First-principles data

orthorhombic Ce₃PbSn₆ [Cmmm] was studied in r2SCAN meta-GGA, where its density of states at the Fermi energy equals 0.65 per eV per atom.
Within r2SCAN meta-GGA, Mn4GeAs3 [Pmm2] is found to have a stiffness matrix element C44 of 65.7 GPa, a stiffness matrix element C55 of 34.1 GPa and a stiffness matrix element C66 of 65.5 GPa.
Within r2SCAN meta-GGA, orthorhombic Ce₂PdS₄ [Fdd2] is found to have a bulk modulus K of 70 GPa.
rhombohedral Mn₃N₂ [R-3c] was studied in r2SCAN meta-GGA, where its bulk modulus K equals 107 GPa.
Within PET-OMat-S (machine-learned potential), monoclinic YScC [P2/m] is found to have an isotropic shear modulus μ (Hill approximation) of 33.87 GPa, a Hill Young's modulus EH of 86.27 GPa, a Voigt-Reuss-Hill Poisson ratio ν_VRH of 0.274, a polycrystalline longitudinal elastic wave velocity vl of 5.246 km s⁻¹, an aggregate shear-wave velocity VS of 2.929 km s⁻¹ and a θD from the mean sound velocity of 355.0 K.
Within r2SCAN meta-GGA, Mg4Cu2Ga5 [P2/m] is found to have a modulus of rigidity of 30.9 GPa, an E of 80.2 GPa, a transverse contraction ratio of 0.30, a volumetric mass density of 5.10 g cm⁻³, a bulk modulus (K) of 63.5 GPa and a universal anisotropy index A^U of 0.71.
triclinic C₁₅H₂₀ClNO₃ [P-1] was studied in r2SCAN+rVV10, where its effective electron mass at 8° to the [111] direction equals 3.9 m₀ and its conduction-band effective mass at 20° from the a axis equals 15 m₀.
triclinic Cu₂CrTi₃(PO₄)₆ [P1] was studied in r2SCAN+U, where its net magnetization equals 0.1 μ_B/atom.
RuPt [P4/mmm] was studied in r2SCAN-L, where its electronic density of states near the Fermi level (within about 0.2 eV) equals 1.502 states/eV per atom and its Fermi-surface average of vF equals 4.497 10⁵ m/s.
Within r2SCAN meta-GGA, tetragonal GdSb₂O₄I [P4/mmm] is found to have an E_hull of 26 meV/atom, an E_coh of 4.73 eV per atom, a volumetric mass density of 6.96 g cm⁻³ and a ΔHf (incl. SOC) of -1.996 eV per atom.
TlBa2(OH)7 [C2/c] was studied in r2SCAN meta-GGA, where its electric field gradient Vzz at Tl equals -21.6 ×10²¹ V/m², its (Vxx − Vyy)/Vzz at the Tl site equals 0.51, its electric field gradient Vzz at Ba equals -4.16 ×10²¹ V/m², its (Vxx − Vyy)/Vzz at the Ba site equals 0.41, its Ba quadrupolar coupling magnitude equals 23.8 MHz and its highest nuclear quadrupole resonance frequency of barium equals 12.2 MHz.
monoclinic TaMnSe₅ [P2₁/m] was studied in rVV10 (remark: not the ground state), where its shortest Se nearest-neighbour distance equals 2.491 Å and its longest Se–X distance (X = first-shell neighbor) equals 2.814 Å.
tetragonal CaSc₄Rh₅ [P4/mmm] was studied in r2SCAN meta-GGA, where its stiffness matrix element C11 equals 219 GPa, its stiffness matrix element C12 equals 83.3 GPa, its stiffness matrix element C13 equals 81.2 GPa, its stiffness matrix element C33 equals 207 GPa, its stiffness matrix element C44 equals 49.1 GPa and its stiffness matrix element C66 equals 51.4 GPa.
Within r2SCAN+rVV10, RbAg2SbS4 [P3221] is found to have a mh (∥ ab) of 0.54 m₀ and an effective mass of holes in the c direction of 0.83 m₀.
Within DFT (PBEsol), cubic CaMgScIn [F-43m] is found to have an elastic stiffness c44 of 49.55 GPa, a Voigt-Reuss-Hill Poisson ratio ν_VRH of 0.236, a polycrystalline longitudinal elastic wave velocity vl of 4.833 km s⁻¹, an aggregate shear-wave velocity VS of 2.842 km s⁻¹ and a θD from the mean sound velocity of 322.8 K.
Within HSE03, tetragonal Nb₅Mn [P4/mmm] is found to have a calculated Eg of 0.0 eV.
monoclinic NdPaC₂(101) [P2/m] was studied in r2SCAN meta-GGA, where its surface formation energy equals 1.1 J m⁻².
Within r2SCAN meta-GGA, Sr2Rh3PtSb4 [P-4m2] is found to have a ħω_p of 4.19 eV, an RMS Fermi velocity of 5.37 ×10⁵ m/s, a product of electrical resistivity ρ and carrier mean free path λ of 15.9 ×10⁻¹⁶ Ω m², a lowest free-carrier plasma energy of 2.63 eV, a Drude plasma energy (maximum over directions) of 4.78 eV and a resistivity–mean free path product along the best axis of 11.9 ×10⁻¹⁶ Ω m².
Within HSE06 hybrid DFT, Si on In's site in zinc-blende InP [F-43m] is found to have a defect magnetic moment μ in the q = +1 state of 0 Bohr magnetons.
orthorhombic CsMnZrS₃ [Cmcm] was studied in r2SCAN+rVV10, where its spin polarization of the current equals -100 %.
Within r2SCAN meta-GGA, trigonal SrVTeO₆ [P-31c] is found to have a bulk modulus K of 104 GPa.
TiAs [P63/mmc] was studied in r2SCAN meta-GGA, where its average volume per atom equals 17 Å³/atom.
BaSr2In2 [P4/mbm] was studied in r2SCAN meta-GGA, where its barium 5p occupation number per atom equals 6.0, its DOS-weighted average of E − EF over occupied Ba 5p states equals -14.34 eV, its indium 5s occupation number per atom equals 1.6, its DOS-weighted average of E − EF over occupied In 5s states equals -5.10 eV, its indium 5p occupation number per atom equals 3.0 and its DOS-weighted average of E − EF over occupied In 5p states equals -1.08 eV.
Mg(HF)2(AsF6)2 [P-1] was studied in r2SCAN+rVV10, where its effective electron mass at 19° to the [1−10] direction equals 0.90 m₀, its effective electron mass at 9° to the [101] direction equals 0.94 m₀ and its effective electron mass at 17° to the [11−1] direction equals 1.1 m₀.